crystal  symmetry  case  theory  valence band maximum below the vacuum level [eV]
beta-cadmium diphosphide(103)  P4₃2₁2  top layer P, then Cd, from the bulk band edges  HSE06 hybrid DFT  5.64
HP2-SiS2  P21/c  (111) surface, ending in S over Si and 4 S, from the bulk band edges  HSE06 hybrid DFT  7.40
GaSr₂BaO₄F(100)  I4/mcm  top layer Sr, then 2 O, from the bulk band edges  r2SCAN meta-GGA  4.48
PdBa₂O₃(001)  Immm  film thickness 13.2 Å  r2SCAN meta-GGA  2.39
AgBaAs(101̄2)  P6₃/mmc  -  r²SCAN+rVV10  3.21
ordered Ba₀.₂₅Sr₀.₇₅O(130)  Cmmm  top layer half a layer of BaSr, then O, from the bulk band edges  HSE06 hybrid DFT  3.42
Cd3Zn2TeSe4  Imm2  (010) surface, ending in CdSe over Zn, from the bulk band edges  r²SCAN+rVV10  5.37
Ca4ZrN4  P-1  (01-1) surface, ending in Ca over N and Ca, from the bulk band edges  r2SCAN meta-GGA  2.52
Hf₃CeO₈(102)  P1̄  top layer CeHfO₆, then 2 Hf, from the bulk band edges  HSE06 hybrid DFT  6.82
potassium molybdate(001)  C2/m  top layer O, then O and K, from the bulk band edges  r2SCAN meta-GGA  6.94
Al₂InPSb₂(112̄0)  P3m1  film thickness 10.7 Å  DFT-LDA  4.97
AuAgRb₂H₆(100)  I4/mmm  film thickness 8.7 Å  LAK  4.96
Ba(O2)3  C2/c  (22-1) surface, ending in O over half a plane of O, 2 O, half a plane of O and BaO, from the bulk band edges  r2SCAN meta-GGA  4.95
CdMg₅S₆(101̄)  C2/m  -  r2SCAN meta-GGA  5.50
CdSb₂(100)  I4₁22  top layer 2 Sb, then Sb, from the bulk band edges  r²SCAN+rVV10  5.04
YNiO3  Pnma  (001) surface, 5.1 Å film  r²SCAN+rVV10  6.08